Computed values

Formula; Symmetry; Case; Functional; Remark; Result
Mn₂Cs₃Cl₂F₅; I4/mmm; -; r²SCAN+U; -; formation energy -2.69 eV atom⁻¹
NbPt14Zn; P4/mmm; -; DFT-r2SCAN; -; "avg. Bader vol. (Nb) 11.2 Å^3; avg. Bader vol. (Pt) 16.0 Å^3; avg. Bader vol. (Zn) 9.7 Å^3"
CoFeCrSi; F4̄3m; -; MACE-MPA-0 (machine-learned potential); without LO-TO splitting; highest optical phonon frequency at Γ 307 cm⁻¹
In₈Ag₃Ba₃; Immm; -; DFT-r2SCAN; -; "second-order elastic constant C11 85.2 GPa; second-order elastic constant C12 27.9 GPa; second-order elastic constant C13 21.5 GPa; second-order elastic constant C22 55.5 GPa; second-order elastic constant C23 34.3 GPa; second-order elastic constant C33 69.9 GPa"
CrBaIO₆; P312; -; DFT-r2SCAN; -; "ab-plane effective electron mass 1.1 m0; electron effective mass along c 1.2 m0"
CsHgZnF6; Imma; -; DFT-r2SCAN; -; "product of resistivity and electron mean free path along the least favourable axis 61.9 ×10⁻¹⁶ Ω m²; transport spin polarization Pt -92 %"
Li₂FeCrP₂O₈; P2₁/m; -; r²SCAN+U; -; "E_hull 43 meV atom⁻¹; crystal density 3.50 g/cm^3"
wurtzite AlN; P63mc; B on Al's site next to a vacancy of Al; PBE0; B_Al–v_Al can rearrange into a lower defect; "(0/1+) defect level above the top of the valence band 1.49 eV; acceptor ionization energy (1−/0) 2.37 eV; (2−/1−) defect level above the top of the valence band 2.86 eV; (3−/2−) defect level above the top of the valence band 3.36 eV"